Simulation summary

## Cs-Zn-Sn compound Cs3ZnSn4 [Pmmn]
DFT (r2SCAN) results
EFG tensor eigenvalue V_zz for Zn: -6.64 ×10²¹ V/m²
asymmetry parameter of the electric field gradient at Zn: 0.52
absolute value of the nuclear quadrupole coupling constant of zinc: 19.6 MHz
highest nuclear quadrupole resonance frequency of zinc: 5.60 MHz

## stannous fluoride [P-3m1]
r2SCAN+rVV10 results
EFG tensor eigenvalue V_zz for F: 9.69 ×10²¹ V/m²
asymmetry parameter of the electric field gradient at F: 0.22

## Mg2MnAsO6 [P1]
r2SCAN+U results
EFG tensor eigenvalue V_zz for Mn: -4.42 ×10²¹ V/m²
asymmetry parameter of the electric field gradient at Mn: 0.13
absolute value of the nuclear quadrupole coupling constant of manganese: 35.3 MHz
highest nuclear quadrupole resonance frequency of manganese: 10.5 MHz
EFG tensor eigenvalue V_zz for As: -8.36 ×10²¹ V/m²
asymmetry parameter of the electric field gradient at As: 0.07

## Sc-Mg-Zr compound ScMgZr2 [P4mm]
DFT (r2SCAN) results
EFG tensor eigenvalue V_zz for Sc: 0.93 ×10²¹ V/m²
asymmetry parameter of the electric field gradient at Sc: 0.00
absolute value of the nuclear quadrupole coupling constant of scandium: 4.95 MHz
highest nuclear quadrupole resonance frequency of scandium: 1.06 MHz
EFG tensor eigenvalue V_zz for Mg: -0.47 ×10²¹ V/m²
asymmetry parameter of the electric field gradient at Mg: 0.00

## Ba2InAlSe5 [Cmc21]
r2SCAN+rVV10 results
EFG tensor eigenvalue V_zz for In: 3.73 ×10²¹ V/m²
asymmetry parameter of the electric field gradient at In: 0.20
absolute value of the nuclear quadrupole coupling constant of indium: 69.7 MHz
highest nuclear quadrupole resonance frequency of indium: 11.6 MHz
EFG tensor eigenvalue V_zz for Al: -1.02 ×10²¹ V/m²
asymmetry parameter of the electric field gradient at Al: 0.89

## HfSnO4 (hafnium tin oxide) [Cmmm]
DFT (r2SCAN) results
EFG tensor eigenvalue V_zz for Hf: 12.8 ×10²¹ V/m²
asymmetry parameter of the electric field gradient at Hf: 0.95
absolute value of the nuclear quadrupole coupling constant of hafnium: 1042 MHz
highest nuclear quadrupole resonance frequency of hafnium: 202 MHz
EFG tensor eigenvalue V_zz for Sn: 5.65 ×10²¹ V/m²
asymmetry parameter of the electric field gradient at Sn: 0.86

## KZnB3O6 [P-1]
DFT (r2SCAN) results
EFG tensor eigenvalue V_zz for K: 2.40 ×10²¹ V/m²
asymmetry parameter of the electric field gradient at K: 0.99
absolute value of the nuclear quadrupole coupling constant of potassium: 3.50 MHz
highest nuclear quadrupole resonance frequency of potassium: 2.01 MHz
EFG tensor eigenvalue V_zz for Zn: 6.93 ×10²¹ V/m²
asymmetry parameter of the electric field gradient at Zn: 0.38

## Y-Ni-Sn compound Y3NiSn3 [C2/m]
DFT (r2SCAN) results
EFG tensor eigenvalue V_zz for Ni: -2.26 ×10²¹ V/m²
asymmetry parameter of the electric field gradient at Ni: 0.38
absolute value of the nuclear quadrupole coupling constant of nickel: 8.87 MHz
highest nuclear quadrupole resonance frequency of nickel: 4.54 MHz

## Ca2AlTiO6 (calcium aluminum titanium oxide) [P2_1/c]
DFT (r2SCAN) results
EFG tensor eigenvalue V_zz for Ca: -1.60 ×10²¹ V/m²
asymmetry parameter of the electric field gradient at Ca: 0.99
absolute value of the nuclear quadrupole coupling constant of calcium: 1.57 MHz
highest nuclear quadrupole resonance frequency of calcium: 0.302 MHz
EFG tensor eigenvalue V_zz for Al: 0.10 ×10²¹ V/m²
asymmetry parameter of the electric field gradient at Al: 0.32

## Y-Ru-Ag compound Y4Ru3Ag [P4/mmm]
DFT (r2SCAN) results
EFG tensor eigenvalue V_zz for Ag: -4.98 ×10²¹ V/m²
asymmetry parameter of the electric field gradient at Ag: 0.00

## Sr2Ni17 [R-3m]
DFT (r2SCAN) results
EFG tensor eigenvalue V_zz for Sr: 3.07 ×10²¹ V/m²
asymmetry parameter of the electric field gradient at Sr: 0.00
absolute value of the nuclear quadrupole coupling constant of strontium: 22.7 MHz
highest nuclear quadrupole resonance frequency of strontium: 3.78 MHz

## CsTlTeSe3 [Cmcm]
r2SCAN+rVV10 results
EFG tensor eigenvalue V_zz for Cs: -5.40 ×10²¹ V/m²
asymmetry parameter of the electric field gradient at Cs: 0.05
absolute value of the nuclear quadrupole coupling constant of cesium: 0.447 MHz
highest nuclear quadrupole resonance frequency of cesium: 0.096 MHz
EFG tensor eigenvalue V_zz for Tl: -21.0 ×10²¹ V/m²
asymmetry parameter of the electric field gradient at Tl: 0.36

## RbSrMnCl5 (rubidium strontium manganese chloride) [C2/c]
r2SCAN+U+rVV10 results
EFG tensor eigenvalue V_zz for Rb: 4.62 ×10²¹ V/m²
asymmetry parameter of the electric field gradient at Rb: 0.30
absolute value of the nuclear quadrupole coupling constant of rubidium: 14.9 MHz
highest nuclear quadrupole resonance frequency of rubidium: 7.57 MHz
EFG tensor eigenvalue V_zz for Sr: -6.48 ×10²¹ V/m²
asymmetry parameter of the electric field gradient at Sr: 0.08

## Pd2VSe4 (palladium vanadium selenide) [C2/m]
DFT (r2SCAN) results
EFG tensor eigenvalue V_zz for V: 3.38 ×10²¹ V/m²
asymmetry parameter of the electric field gradient at V: 0.84
absolute value of the nuclear quadrupole coupling constant of vanadium: 4.25 MHz
highest nuclear quadrupole resonance frequency of vanadium: 0.841 MHz

## HfZr3V8 [R3m]
DFT (r2SCAN) results
EFG tensor eigenvalue V_zz for Hf: 6.73 ×10²¹ V/m²
asymmetry parameter of the electric field gradient at Hf: 0.29
absolute value of the nuclear quadrupole coupling constant of hafnium: 548 MHz
highest nuclear quadrupole resonance frequency of hafnium: 117 MHz

## Sr2NiPtN (strontium nickel platinum nitride) [P4/mmm]
DFT (r2SCAN) results
EFG tensor eigenvalue V_zz for Sr: -10.4 ×10²¹ V/m²
asymmetry parameter of the electric field gradient at Sr: 0.80
absolute value of the nuclear quadrupole coupling constant of strontium: 76.5 MHz
highest nuclear quadrupole resonance frequency of strontium: 12.1 MHz
EFG tensor eigenvalue V_zz for Ni: -2.71 ×10²¹ V/m²
asymmetry parameter of the electric field gradient at Ni: 0.00

## SrSc4Pt5 [P4/mmm]
DFT (r2SCAN) results
EFG tensor eigenvalue V_zz for Sr: -9.19 ×10²¹ V/m²
asymmetry parameter of the electric field gradient at Sr: 0.00
absolute value of the nuclear quadrupole coupling constant of strontium: 67.8 MHz
highest nuclear quadrupole resonance frequency of strontium: 11.3 MHz

## BaGdAuTe3 (barium gadolinium gold telluride) [Cmcm]
r2SCAN+rVV10 results
EFG tensor eigenvalue V_zz for Ba: -2.11 ×10²¹ V/m²
asymmetry parameter of the electric field gradient at Ba: 0.09
absolute value of the nuclear quadrupole coupling constant of barium: 12.1 MHz
highest nuclear quadrupole resonance frequency of barium: 6.04 MHz
EFG tensor eigenvalue V_zz for Gd: -4.24 ×10²¹ V/m²
asymmetry parameter of the electric field gradient at Gd: 0.92

## RbCeAgSe3 (rubidium cerium silver selenide) [Cmcm]
r2SCAN+rVV10 results
EFG tensor eigenvalue V_zz for Rb: 1.42 ×10²¹ V/m²
asymmetry parameter of the electric field gradient at Rb: 0.11
absolute value of the nuclear quadrupole coupling constant of rubidium: 4.58 MHz
highest nuclear quadrupole resonance frequency of rubidium: 2.30 MHz
EFG tensor eigenvalue V_zz for Ag: -2.67 ×10²¹ V/m²
asymmetry parameter of the electric field gradient at Ag: 0.39

## Li2MnGeSe4 [Pmn2_1]
DFT (r2SCAN) results
EFG tensor eigenvalue V_zz for Li: -0.041 ×10²¹ V/m²
asymmetry parameter of the electric field gradient at Li: 0.61
absolute value of the nuclear quadrupole coupling constant of lithium: 0.040 MHz
highest nuclear quadrupole resonance frequency of lithium: 0.021 MHz
EFG tensor eigenvalue V_zz for Mn: 1.17 ×10²¹ V/m²
asymmetry parameter of the electric field gradient at Mn: 0.15

## Hf-Pt-Au compound HfPt2Au [Pmmn]
DFT (r2SCAN) results
EFG tensor eigenvalue V_zz for Hf: 8.04 ×10²¹ V/m²
absolute value of the nuclear quadrupole coupling constant of hafnium: 655 MHz
highest nuclear quadrupole resonance frequency of hafnium: 139 MHz

## α-lithium boron nitride
DFT (r2SCAN) results
EFG tensor eigenvalue V_zz for B: -3.58 ×10²¹ V/m²
asymmetry parameter of the electric field gradient at B: 0.04
absolute value of the nuclear quadrupole coupling constant of boron: 3.52 MHz
highest nuclear quadrupole resonance frequency of boron: 1.76 MHz
EFG tensor eigenvalue V_zz for N: 0.86 ×10²¹ V/m²
asymmetry parameter of the electric field gradient at N: 0.53

## Ni3PtCu [C2/m]
DFT (r2SCAN) results
EFG tensor eigenvalue V_zz for Cu: -2.14 ×10²¹ V/m²
asymmetry parameter of the electric field gradient at Cu: 0.16
absolute value of the nuclear quadrupole coupling constant of copper: 11.4 MHz
highest nuclear quadrupole resonance frequency of copper: 5.71 MHz

## Li7H5O [Cmcm]
DFT (r2SCAN) results
EFG tensor eigenvalue V_zz for O: -3.72 ×10²¹ V/m²
asymmetry parameter of the electric field gradient at O: 0.70
absolute value of the nuclear quadrupole coupling constant of oxygen: 2.30 MHz
highest nuclear quadrupole resonance frequency of oxygen: 0.639 MHz

## SrMg14NiO16 (strontium magnesium nickel oxide) [Pmmm]
r2SCAN+U results
EFG tensor eigenvalue V_zz for Sr: -14.5 ×10²¹ V/m²
asymmetry parameter of the electric field gradient at Sr: 0.13
absolute value of the nuclear quadrupole coupling constant of strontium: 107 MHz
highest nuclear quadrupole resonance frequency of strontium: 17.8 MHz
EFG tensor eigenvalue V_zz for Ni: -10.7 ×10²¹ V/m²
asymmetry parameter of the electric field gradient at Ni: 0.05

## Li4CuPu3S8 [R-3m]
DFT (r2SCAN) results
EFG tensor eigenvalue V_zz for Cu: 0.32 ×10²¹ V/m²
asymmetry parameter of the electric field gradient at Cu: 0.00
absolute value of the nuclear quadrupole coupling constant of copper: 1.70 MHz
highest nuclear quadrupole resonance frequency of copper: 0.852 MHz

## Zr-Nb-Ag compound ZrNbAg [P4/nmm]
DFT (r2SCAN) results
EFG tensor eigenvalue V_zz for Zr: 2.01 ×10²¹ V/m²
asymmetry parameter of the electric field gradient at Zr: 0.00
absolute value of the nuclear quadrupole coupling constant of zirconium: 8.56 MHz
highest nuclear quadrupole resonance frequency of zirconium: 2.57 MHz
EFG tensor eigenvalue V_zz for Nb: 5.52 ×10²¹ V/m²
asymmetry parameter of the electric field gradient at Nb: 0.00

## HgIBr3 [C2/m]
r2SCAN+rVV10 results
EFG tensor eigenvalue V_zz for I: 136 ×10²¹ V/m²
asymmetry parameter of the electric field gradient at I: 0.31
absolute value of the nuclear quadrupole coupling constant of iodine: 2260 MHz
highest nuclear quadrupole resonance frequency of iodine: 666 MHz

## ScAg2Si2 (scandium silver silicide) [I4/mmm]
DFT (r2SCAN) results
EFG tensor eigenvalue V_zz for Sc: 1.17 ×10²¹ V/m²
asymmetry parameter of the electric field gradient at Sc: 0.00
absolute value of the nuclear quadrupole coupling constant of scandium: 6.25 MHz
highest nuclear quadrupole resonance frequency of scandium: 1.34 MHz
EFG tensor eigenvalue V_zz for Ag: -2.42 ×10²¹ V/m²
asymmetry parameter of the electric field gradient at Ag: 0.00

## Co-Ni-Rh compound Co5Ni6Rh [Cmmm]
DFT (r2SCAN) results
EFG tensor eigenvalue V_zz for Rh: -2.19 ×10²¹ V/m²
asymmetry parameter of the electric field gradient at Rh: 0.32

## SnBi3Sb4 [Amm2]
r2SCAN+rVV10 results
EFG tensor eigenvalue V_zz for Sn: 4.63 ×10²¹ V/m²
asymmetry parameter of the electric field gradient at Sn: 0.30

## Ag6InCl12 (silver indium chloride) [R-3]
r2SCAN+rVV10 results
EFG tensor eigenvalue V_zz for Ag: -3.79 ×10²¹ V/m²
asymmetry parameter of the electric field gradient at Ag: 0.61
EFG tensor eigenvalue V_zz for In: 0.33 ×10²¹ V/m²
asymmetry parameter of the electric field gradient at In: 0.00
absolute value of the nuclear quadrupole coupling constant of indium: 6.25 MHz
highest nuclear quadrupole resonance frequency of indium: 1.04 MHz